barium strontium molybdenum oxide (BaSrMo2O8) in I-4m2
functional: r²SCAN
strongest IR peak position: 826 1/cm
IR intensity of the most intense mode: 3230 km/mol
sum of IR intensities: 6977 km/mol
wavenumber of the highest-lying longitudinal polar phonon: 933 1/cm

Ba4OF6 in P4_2/nmc
functional: r²SCAN
strongest IR peak position: 176 1/cm
IR intensity of the most intense mode: 673 km/mol
sum of IR intensities: 3140 km/mol
wavenumber of the highest-lying longitudinal polar phonon: 401 1/cm